Simulation summary

compound & symmetry & system & method & result \\
\hline
Co$_{2}$Fe$_{3}$Ti(PO$_{4}$)$_{6}$ & R3 & - & r²SCAN+U & electron mass (in the ab plane) 21 m_e; electron mass (along c) 8.0 m_e \\
CsInP & C2/m & - & r²SCAN+rVV10 shifted to the HSE06 gap & computed onset above band gap 0.61 eV; onset of direct absorption at 10 per μm 2.20 eV; direct absorption at 589 nm 6.4 per μm; efficiency of an ideal solar cell 0.5 μm thick by direct absorption 15.9 % \\
La8Ir24Ga15Al & Cmm2 & (110) surface & DFT-r2SCAN & surface energy 1.61 J/m² \\
SnO/PtSe$_{2}$ heterobilayer & - & - & r²SCAN+rVV10 & binding energy 12.5 meV/Å²; spacing 3.71 Å; interface dipole -0.231 eV \\